cubic CaZrF<sub>6</sub> was studied in PET-MAD corrected by r²SCAN, by classical dynamics, where its mean linear thermal expansion from 300 to 800 K equals -7.1 10⁻⁶/K.